compound  space group  case  functional  lattice thermal conductivity along the a axis within a single 100 nm grain [W/m-K]  b-axis lattice thermal conductivity of a single 100 nm grain [W/m-K]  phonon thermal conductivity in the c direction inside one 100 nm grain [W/m-K]
triclinic Ho₂CuGe₄O₁₂  P1̄  T = 300 K  r2SCAN meta-GGA  2.8  2.9  2.7